r2SCAN predicts that Pd6BiTe [P4/mmm, tetragonal] has a shear modulus of 21.1 GPa, a Young's modulus of 60.2 GPa, a Poisson ratio of 0.43, a density of 11.9 g/cm³, a hydrostatic bulk modulus of 140 GPa and a universal anisotropy index of 0.32.